Simulation summary

cubic Cd1 N1 Ni3 (Pm3̄m, no. 221) by r2SCAN -> E above hull 0.0 meV per atom, cohesive energy per atom 4.06 eV/atom, DOS at the Fermi level 0.50 per eV per atom, bare Sommerfeld coefficient 5.90 mJ/(mol K²), volumetric mass density 9.04 g/cc
orthorhombic Ir3 Ru5 (Cmmm, no. 65) by r2SCAN -> E above hull 51 meV per atom, cohesive energy per atom 6.61 eV/atom, DOS at the Fermi level 0.86 per eV per atom, bare Sommerfeld coefficient 16.16 mJ/(mol K²), volumetric mass density 16.31 g/cc, formation energy per atom including spin-orbit coupling -0.010 eV/atom
Rh3AgZn4 (P4/mmm) by r2SCAN -> E above hull 0.0 meV per atom, cohesive energy per atom 3.53 eV/atom, DOS at the Fermi level 0.22 per eV per atom, bare Sommerfeld coefficient 4.16 mJ/(mol K²), volumetric mass density 10.27 g/cc
K3Np2ZrS6 (C2/m) by r²SCAN+rVV10 -> E above hull 23 meV per atom, cohesive energy per atom 4.95 eV/atom, DOS at the Fermi level 0.30 per eV per atom, bare Sommerfeld coefficient 8.4 mJ/(mol K²), volumetric mass density 4.77 g/cc, formation energy per atom including spin-orbit coupling -1.835 eV/atom
tetragonal Au1 C1 Ir1 Sr2 (P4/mmm, no. 123) by r2SCAN -> E above hull 25 meV per atom, cohesive energy per atom 4.82 eV/atom, DOS at the Fermi level 0.33 per eV per atom, bare Sommerfeld coefficient 3.95 mJ/(mol K²), volumetric mass density 8.29 g/cc, formation energy per atom including spin-orbit coupling -0.458 eV/atom
Ti20Ge9Sb3 (Pm) by r2SCAN -> E above hull 31 meV per atom, cohesive energy per atom 4.94 eV/atom, DOS at the Fermi level 0.68 per eV per atom, bare Sommerfeld coefficient 51.5 mJ/(mol K²), volumetric mass density 6.13 g/cc, formation energy per atom including spin-orbit coupling -0.684 eV/atom
orthorhombic B7 Co4 V3 (Cmcm, no. 63) by r2SCAN -> E above hull 80 meV per atom, cohesive energy per atom 5.93 eV/atom, DOS at the Fermi level 0.55 per eV per atom, bare Sommerfeld coefficient 18.3 mJ/(mol K²), volumetric mass density 6.57 g/cc
Pd4Pt4Al (I4/mmm) by r2SCAN -> E above hull 4 meV per atom, cohesive energy per atom 5.09 eV/atom, DOS at the Fermi level 1.01 per eV per atom, bare Sommerfeld coefficient 21.33 mJ/(mol K²), volumetric mass density 15.36 g/cc, formation energy per atom including spin-orbit coupling -0.337 eV/atom
tetragonal Ga1 Ir2 Zr1 (I4/mmm, no. 139) by r2SCAN -> E above hull 8 meV per atom, cohesive energy per atom 6.53 eV/atom, DOS at the Fermi level 0.23 per eV per atom, bare Sommerfeld coefficient 2.16 mJ/(mol K²), volumetric mass density 14.33 g/cc, formation energy per atom including spin-orbit coupling -0.810 eV/atom
monoclinic Au1 Ba8 Rh2 (C2/m, no. 12) by r²SCAN+rVV10 -> E above hull 30 meV per atom, cohesive energy per atom 3.29 eV/atom, DOS at the Fermi level 0.60 per eV per atom, bare Sommerfeld coefficient 15.5 mJ/(mol K²), volumetric mass density 4.79 g/cc, formation energy per atom including spin-orbit coupling -0.256 eV/atom
tetragonal Ce2 Os1 Pt3 Si4 (P4̄m2, no. 115) by r2SCAN -> E above hull 0.0 meV per atom, cohesive energy per atom 6.28 eV/atom, DOS at the Fermi level 0.45 per eV per atom, bare Sommerfeld coefficient 10.6 mJ/(mol K²), volumetric mass density 11.08 g/cc, formation energy per atom including spin-orbit coupling -1.094 eV/atom
orthorhombic Au4 Ti1 (Immm, no. 71) by r2SCAN -> E above hull 30 meV per atom, cohesive energy per atom 3.95 eV/atom, DOS at the Fermi level 0.44 per eV per atom, bare Sommerfeld coefficient 5.25 mJ/(mol K²), volumetric mass density 16.09 g/cc, formation energy per atom including spin-orbit coupling -0.292 eV/atom